DFT results

At the r²SCAN's bands fitted to HSE06's (with spin-orbit coupling) level, Cu2MgSiTe4 [I-42m, #121] shows a SOC-included HSE06 gap of the input bands of 1.45 eV.

At the HSE level, ZnMgPtSb [F-43m, #216] (remark: without LO-TO splitting) shows a highest phonon wavenumber at q = 0 (without LO–TO splitting) of 207 cm^-1.

According to SevenNet-l3i5 (machine-learned potential), Sc2AuCd [P4/mmm] has a modulus of rigidity (Hill average) of 21.08 GPa, an aggregate Young's modulus Y (VRH) of 57.78 GPa, an elastic tensor component C11 of 98.09 GPa, an elastic tensor component C12 of 67.72 GPa, an elastic tensor component C13 of 65.48 GPa and an elastic tensor component C33 of 81.21 GPa.

According to r²SCAN, MoCrMn4 [F-43m, #216] has a L* (CIELAB colour) of 80, a CIELAB a* of 0.00, a b* (CIELAB color) of -1 and a CIELAB chroma C* of 1.

At the r²SCAN level, MnSnS2 [R-3m, #166] shows a real part ε1 of the complex permittivity for 633 nm light of -2.5 and an imaginary part of the dielectric constant at a wavelength of 633 nm of 12.

At the HSE level, CuAlSiSe4 [I-4] shows a computed min. direct gap of 3.16 eV and a bandgap calculated with spin–orbit coupling (SOC) of 2.99 eV.

According to r²SCAN, α-ZnP2O6 [C2/c] (at 600 K) has a phonon frequency below which 50% of the heat is carried for a grain size of 100 nm of 163 cm^-1 and a phonon frequency below which 90% of the heat is carried for a grain size of 100 nm of 959 cm^-1.

According to r²SCAN, Tb2PtAl6Si4 [R-3m, #166] has a L* (CIELAB colour) of 78, a CIELAB a* of 1, a b* (CIELAB color) of 7 and a CIELAB chroma C* of 7.

At the r²SCAN level, KLiSi2O5 [P2_1, #4] shows a stiffness coefficient c46 of 2.6 GPa.

At the r²SCAN+SOC level, BiSbTe3 [R3m, #160] (remark: The undoped crystal's own electrons and holes change the coefficient by 10 μV/K or more up to 10¹⁹ per cm³ at 300 K, up to 10²⁰ at 600 K and up to 10²⁰ at 900 K, and the second set's often at heavier doping and lower temperature too. Those values hang on the gap, and on giving electrons and holes the same relaxation time. r2SCAN usually makes a gap too narrow. HSE06 gives these bands a gap of 0.06 eV) shows a Seebeck tensor component Scc at room temperature without doping of 140 μV K⁻¹, a Seebeck tensor component Scc at 600 K without doping of 163 μV K⁻¹ and a Seebeck tensor component Scc at 900 K without doping of 145 μV K⁻¹.

According to r²SCAN+rVV10 with HSE06 band edges, the Li_Mg defect in MgCd4Se5 [I-4, #82] (at the defect's most favorable μ limit) has a formation energy with the Fermi level at midgap of 0.39 eV.

At the r²SCAN level, Rh4In3Al [P4/mmm, #123] shows a 3p orbital population per Al atom (occupied states) of 2.0 and an Al 3p-band center vs. EF (occupied states) of -4.26 eV.

At the r²SCAN level, Rb2KPdF6 [I4/m, #87] shows a net magnetization of 0.00 μ_B/atom.

At the r²SCAN+rVV10 level, AmCl5 [P-1] shows a formation energy relative to the convex hull of 70 meV per atom, a cohesive energy (E_coh) of 3.13 eV atom⁻¹, a crystal density of 4.36 g/cm³ and a ΔEf with SOC of -1.613 eV atom⁻¹.

According to r²SCAN, Mg4Al3 [P6/mmm, #191] has a ⟨V_Bader⟩(Mg) of 11.4 Å³ and a ⟨V_Bader⟩(Al) of 29.7 Å³.

According to r²SCAN, SrZrSi2O7 [C2, #5] (remark: signs depend on the cell's orientation) has a 12 component of the linear electro-optic tensor r of -0.71 pm/V and a 61 component of the linear electro-optic tensor r of -0.06 pm/V.

At the r²SCAN level, Lu2C3N6 [R-3c] shows a min. optical phonon freq. at Γ (imag. as negative) of 52.03 cm^-1.

According to r²SCAN, YScAu2 [P4/mmm, #123] has a DOS at EF of 0.60 per eV per atom.

At the GGA-PBEsol level, Eu2CuAu3Pb4 [C222, #21] shows a net magnetization of 1.39 μ_B/atom.

At the r²SCAN level, Ca2Pd4Ga3Si [P-4m2] shows a first-neighbor distance r(Pd–Ga) of 2.49 Å, a first-neighbor distance r(Pd–Si) of 2.49 Å and a first-neighbor distance r(Ca–Pd) of 3.22 Å.

At the HSE level, Rh8Sn (001) [I4/mmm, #139] (d_slab = 3.8 Å) (remark: doubtful: it includes the strain energy of another functional's geometry) shows a γ_surf of 2.23 J/m².

At the r²SCAN level, YbAg2 [Imma, #74] shows a shear modulus G of 19.7 GPa, an E of 53.6 GPa, a Poisson ratio (ν) of 0.36, a crystal density of 9.67 g/cm³, a bulk modulus (K) of 61.6 GPa and a universal anisotropy factor AU of 0.54.

At the r²SCAN+rVV10 level, ScC3Bi4 [P3] shows an atomic volume of 23.3 Å^3/atom.

According to r²SCAN, the neutral Va_V defect in V2Se3 [P2_1/m, #11] (in the vanadium-rich limit, 2e position at fractional coordinates 0.11, 0.25, 0.14) has a ΔEf of 3.02 eV.